Formula; Space group; Theory; Magnetic moment [μB per formula unit]
trigonal VSeTe; #156; r2SCAN; 1.21